Calculated properties

tetragonal Ba5 Pt1 Se4 (space group I4/mmm) by r²SCAN+rVV10 → phonon entropy at 50 K 89 J/(mol K), phonon entropy at 100 K 215 J/(mol K), phonon entropy at 200 K 374 J/(mol K), phonon entropy at 298 K 471 J/(mol K), phonon entropy at 600 K 644 J/(mol K), phonon entropy at 1000 K 771 J/(mol K)
Mn3B7O13I (space group F-43c) by r²SCAN+U → phonon entropy at 50 K 22 J/(mol K), phonon entropy at 100 K 74 J/(mol K), phonon entropy at 200 K 194 J/(mol K), phonon entropy at 298 K 307 J/(mol K), phonon entropy at 600 K 600 J/(mol K), phonon entropy at 1000 K 869 J/(mol K)
monoclinic Fe3 Ga4 (space group C2/m) by r2SCAN → phonon entropy at 50 K 19.6 J/(mol K), phonon entropy at 100 K 70.7 J/(mol K), phonon entropy at 200 K 161.0 J/(mol K), phonon entropy at 298 K 224.0 J/(mol K), phonon entropy at 600 K 341.6 J/(mol K), phonon entropy at 1000 K 430.5 J/(mol K)
orthorhombic Ba1 Fe3 O12 P3 (space group Imma) by r²SCAN+U → phonon entropy at 50 K 19 J/(mol K), phonon entropy at 100 K 80 J/(mol K), phonon entropy at 200 K 213 J/(mol K), phonon entropy at 298 K 327 J/(mol K), phonon entropy at 600 K 587 J/(mol K), phonon entropy at 1000 K 809 J/(mol K)